Calculated properties

Tl2SrSb4Si4O20 (space group P-31m); rev-vdW-DF2; net magnetic moment 0.0 μB per atom
La2Mg7 (space group R-3m); DFT-r2SCAN; states at the Fermi level per eV per atom of its element (La 5d) 1.69; states at the Fermi level per eV per atom of its element (La 4f) 0.13
MnFe3Co2Ni4 (space group Pmm2); SevenNet-0 (machine-learned potential); transverse speed of sound in a polycrystal 2.675 km/s; elastic Debye temperature 402.7 K
MgCr2S4 (space group Fd-3m), calculated at 600 K; DFT-r2SCAN; cubic forces at classical thermal displacements percent of harmonic 22; four phonon percent of heat carrying phonons scattering 9; tunnelling percent of conductivity 4
Ba3ScIn4 (space group P4/mmm); DFT-r2SCAN; elastic constant (C11) 37.7 GPa; elastic constant (C12) 28.2 GPa; elastic constant (C13) 26.5 GPa; elastic constant (C33) 56.0 GPa; elastic constant (C44) 26.2 GPa; elastic constant (C66) 30.0 GPa
ScRhTe (space group F-43m); Boltzmann equation in r2SCAN+rVV10; share of the lattice thermal conductivity that is tunnelling between modes at 300 K by the Boltzmann equation in r2SCAN 0.00 %; ratio of the best direction's lattice thermal conductivity to the worst's at 300 K by the Boltzmann equation in r2SCAN 1.00; lattice thermal conductivity in its worst direction at 300 K by the Boltzmann equation in r2SCAN 14.41 W/(m K); mean width of the phonons, as a share of their frequency, at 300 K by the Boltzmann equation in r2SCAN 0.50 %; mean lattice thermal conductivity in r2SCAN with dispersion forces at 300 K 14.41 W/(m K)
Mg2GeO4 (space group Imma), substitutional chlorine on the oxygen site (Cl(O)), Wyckoff position 8i (0.22, 0.25, 0.0), at the chemical potential limit that most favours the defect; r2SCAN with HSE06 band edges (remark: further charges may be stable); formation energy with Fermi level at valence band top (charge +1) -1.34 eV; formation energy with Fermi level at valence band top (charge -1) 8.29 eV
Mg2MnAu9 (space group P4/mmm); DFT-r2SCAN; formation energy -0.3 eV per atom